Calculated properties

## Pb6S5 (C2/m, No. 12)
r2SCAN + spin-orbit coupling results
remark: The undoped crystal's own electrons and holes change the coefficient by 10 μV/K or more up to 10²⁰ per cm³ at 300 K, up to 10²⁰ at 600 K and up to 10²¹ at 900 K, and the second set's often at heavier doping and lower temperature too. Those values, of which some even have their sign reversed, hang on the overlap, and on giving electrons and holes the same relaxation time. r2SCAN can close a real gap. HSE06 gives these bands no gap
thermopower S (undoped, T = 300 K): -15 uV/K
thermopower S (undoped, T = 600 K): -14 uV/K
thermopower S (undoped, T = 900 K): -9 uV/K